First-principles data

Calculations on Ni<sub>3</sub>Zn<sub>2</sub>Ge (space group P-3m1) with r²SCAN yield an average QTAIM atomic volume of Ni of 11.7 Å^3, an average QTAIM atomic volume of Zn of 10.9 Å^3 and an average QTAIM atomic volume of Ge of 13.6 Å^3.

With r²SCAN, we obtain for Hf<sub>3</sub>PdN (space group Cmcm) an average QTAIM atomic volume of Hf of 15.0 Å^3, an average QTAIM atomic volume of Pd of 25.0 Å^3 and an average QTAIM atomic volume of N of 12.2 Å^3.

Calculations on a native Hg interstitial (Hg<sub>i</sub>) in ordered Hg<sub>0.75</sub>Zn<sub>0.25</sub>S (space group P-43m) with HSE (remark: further charges may be stable) yield a (2+/+) charge transition level above the VBM of 1.03 eV, a (2+/+) charge transition level below the CBM of 0.01 eV, a (+/0) charge transition level above the VBM of 1.04 eV and a donor ionization energy (+/0) of 0.00 eV.

With r²SCAN, we obtain for Mg<sub>4</sub>MnB<sub>10</sub> (space group P6/mmm) (remark: the magnetic order is undecided) a largest site-resolved magnetic moment of 3.12 Bohr magnetons, a saturation magnetization of 0.00 T, an abs((N_↑ − N_↓)/(N_↑ + N_↓)) at E<sub>F</sub> of 0.00 % and an energy gain of the FM state over the most stable alternative spin configuration of -3 meV per magnetic atom.